optPBE-vdW gives Nb<sub>11</sub>Os (Immm, #71) a volume of the conventional unit cell of 425.9 Å³, a number of formula units Z of 2 and a volume per atom of 17.74 Å³. vdW-DF3-opt2 gives TaNbPd<sub>6</sub> (P-6m2, #187) a volume of the conventional unit cell of 122.2 Å³ and a number of formula units Z of 1. PET-OMAD-S (machine-learned potential) predicts that LiAu<sub>2</sub> (P-3m1, #164) has a unit-cell volume of 47.05 Å³ and a number of formula units Z of 1. PBEsol predicts that MgIrGa (Pnma) has a conventional cell volume (Z = 4) of 195.1 Å³. r2SCAN gives SrAu<sub>4</sub>Ag (F-43m, #216) a unit-cell volume of 494.6 Å³ and a number of atoms in the cell of 24. r2SCAN gives YV<sub>6</sub>Sn<sub>4</sub> (R-3m, #166) a unit cell volume (hexagonal axes, Z = 3) of 594.7 Å³. PBEsol gives UPt (R-3m, #166) a unit cell volume (hexagonal axes) of 107.4 Å³, a number of atoms in the cell of 6 and a volume per atom of 17.89 Å³. PBE gives KNi<sub>2</sub>PBr (I4mm, #107) a volume of the unit cell (Z = 2) of 204.8 Å³ and a volume per atom of 20.48 Å³. revTPSS gives Fe2Al (P-3m1) a volume of the conventional unit cell (3 atoms) of 35.64 Å³. r²SCAN+D3(BJ) predicts that Ti<sub>2</sub>SnN (R3m, #160) has a cell volume V (hexagonal axes, Z = 3) of 168.3 Å³. PBE gives CsSrBi (P4/nmm, #129) a unit cell volume of 308.4 Å³ and a number of atoms in the cell of 6. PBEsol predicts that Ga<sub>3</sub>AsP<sub>2</sub>O<sub>12</sub> (C2, #5) has a volume of the conventional unit cell of 477.4 Å³, a number of atoms in the cell of 36 and a volume per atom of 13.26 Å³. PBE gives alpha-quartz SiO<sub>2</sub> a conventional cell volume of 120.3 Å³, a number of atoms in the cell of 9 and a volume per atom of 13.37 Å³. PET-OMat-S (machine-learned potential) gives Lu2Fe2O3Se2 (I4/mmm) a unit cell volume (Z = 2) of 290.7 Å³ and a volume per atom of 16.15 Å³. r2SCAN gives Ni<sub>3</sub>Se<sub>4</sub> (P-1, #2) a unit-cell volume (Z = 1) of 122.4 Å³. LDA gives Na2TaVO6 (R3) a unit cell volume (hexagonal axes) of 323.5 Å³ and a number of atoms in the cell of 30. r2SCAN gives Gd<sub>3</sub>NiSi<sub>2</sub> (Pnma, #62) a unit cell volume (24 atoms) of 537.6 Å³ and a volume per atom of 22.40 Å³. r2SCAN predicts that Gd<sub>2</sub>OsIrP<sub>2</sub>O<sub>2</sub> (P-4m2, #115) has a unit cell volume of 128.0 Å³, a number of formula units Z of 1 and a volume per atom of 16.00 Å³. r²SCAN+U predicts that CsCr<sub>6</sub>O<sub>12</sub> (I4/m, #87) has a cell volume V (76 atoms) of 866.4 Å³ and a volume per atom of 11.40 Å³. optPBE-vdW predicts that Pt<sub>2</sub>NiAl (P4/mmm, #123) has a volume of the conventional unit cell of 55.99 Å³ and a number of formula units Z of 1. r²SCAN+rVV10 predicts that Zn<sub>2</sub>SnGeN<sub>4</sub> (Pmn2<sub>1</sub>, #31) has a volume of the unit cell of 196.5 Å³ and a number of formula units Z of 2. r²SCAN+D4 gives LaInO<sub>3</sub> (R-3c, #167) a cell volume (hexagonal axes) of 419.4 Å³, a number of atoms in the cell of 30 and a volume per atom of 13.98 Å³. r2SCAN predicts that yttrium aluminum garnet (Y<sub>3</sub>Al<sub>5</sub>O<sub>12</sub>) has a unit cell volume of 1733 Å³ and a number of formula units Z of 8. r²SCAN+U gives LiV<sub>3</sub>O<sub>4</sub> (C2/m, #12) a conventional cell volume of 148.5 Å³ and a number of formula units Z of 2. PET-OMAD-S (machine-learned potential) gives BaAl<sub>2</sub>Si<sub>2</sub> (I4/mmm, #139) a cell volume of 213.3 Å³ and a number of atoms in the cell of 10. r2SCAN gives CsBaLaF<sub>6</sub> (I4mm, #107) a unit cell volume (Z = 2) of 361.3 Å³. HSE06+D3 predicts that HgICl (I2<sub>1</sub>2<sub>1</sub>2<sub>1</sub>, #24) has a volume of the unit cell (Z = 4) of 410.3 Å³ and a volume per atom of 34.19 Å³. r²SCAN+U predicts that ZnMnF<sub>4</sub> (P2<sub>1</sub>/c, #14) has a volume of the unit cell of 148.0 Å³, a number of formula units Z of 2 and a volume per atom of 12.33 Å³. SevenNet-0 (machine-learned potential) gives AuTaBr<sub>6</sub> (R-3, #148) a unit-cell volume (hexagonal axes) of 739.7 Å³ and a number of atoms in the cell of 24. r²SCAN+D3(BJ)-ATM predicts that scheelite-type SrMoO4 (I41/a) has a unit-cell volume of 347.4 Å³ and a number of formula units Z of 4. r2SCAN gives Co4SiP3 (Pm) a cell volume V of 90.08 Å³, a number of formula units Z of 1 and a volume per atom of 11.26 Å³. PET-MAD-S 1.6 (machine-learned potential) gives Zr5As4 (P63/mcm) a unit cell volume of 341.6 Å³, a number of formula units Z of 2 and a volume per atom of 18.98 Å³.